When Ta2W3Nb2 (R-3m) is calculated with PBEsol+DMFT, the Sommerfeld coefficient γ is 15.050 mJ/(mol K²).

When monoclinic Ti₅W₃C₂N₂ (C2) is calculated with PBEsol+DMFT, the Sommerfeld coefficient γ is 19.44 mJ/(mol K²).